Formula & Space group & System & Theory & Strain perpendicular to the (110) plane [%] \\
\hline
Cs2GeCl5I & I4mm, #107 & (110)-plane biaxial strain: +1.5% & DFT (r2SCAN) & -1.260 \\